We ran HSE06+D3 on Hg2CdSe2S [Cmc21] and found that its unit-cell volume is 645.6 Å³ and its number of atoms in the cell is 24.
We ran DFT-PBEsol on NbMoNi2Co4 [No. 65] and found that its unit-cell volume is 183.5 Å³, its number of formula units Z is 2 and its volume per atom is 11.47 Å³.
When C3H12GaN [No. 160] is calculated with HSE06+D3, the unit-cell volume (hexagonal axes, 51 atoms) is 476.4 Å³.
We ran rVV10 on VPb2Cl6 [No. 12] and found that its unit-cell volume (Z = 2) is 468.5 Å³ and its volume per atom is 26.03 Å³.
We ran DFT (r2SCAN) on Y6Mg9Co2 [Pnnm] and found that its unit-cell volume is 838.4 Å³ and its number of formula units Z is 2.
We ran DFT (LDA) on Pb2SrIrO6 [Fm-3m] and found that its unit-cell volume is 576.0 Å³ and its number of formula units Z is 4.
When InGaPSb [No. 160] is calculated with DFT-PBEsol, the unit-cell volume (hexagonal axes) is 324.7 Å³ and the number of formula units Z is 3.
When Ga5P3Sb2 [No. 160] is calculated with SevenNet-0 (machine-learned potential), the unit-cell volume (hexagonal axes) is 716.9 Å³ and the number of formula units Z is 3.